compound, space group, functional, remark, energy of formation [eV per atom]
Ni₃AuIn₈, Ibam, LDA, doubtful: it includes the strain energy of another functional's geometry, -0.12
Ti₃Nb₂C₄, C2/m, r2SCAN, -, -0.92
NiAsTe₄, P2/m, r2SCAN+rVV10, -, -0.04
Zr6NiSn2H10, P-62c, r2SCAN, -, -0.52
AlTaO₄, C2/m, MACE-MPA-0 (machine-learned potential), -, -3.11
Ag₄TeO₅, C2/c, r2SCAN, -, -0.54
C12H14CdCl4N2, P21/c, r2SCAN+rVV10, -, -0.31
Nd5GeS4, I4/m, r2SCAN+rVV10, -, -2.13
Ti2VGa, Ama2, r2SCAN, -, -0.30
ScSbPo₃, R3m, HSE06+D3, -, -0.58
FrBaAs, Pnma, r2SCAN+rVV10, -, -0.99
Lu₄FeSbO₁₀, P2₁/c, r2SCAN+U, -, -3.07
ordered ZnGe₀.₅Si₀.₅Sb₀.₅As₁.₅, P1, HSE06, -, -0.19
HfTiTc2, Fm-3m, r2SCAN, -, -0.49
Pr₂Fe₂O₃Se₂, I4/mmm, PBEsol, -, -1.91
La₂PdPtO₆, C2/m, r2SCAN, -, -2.19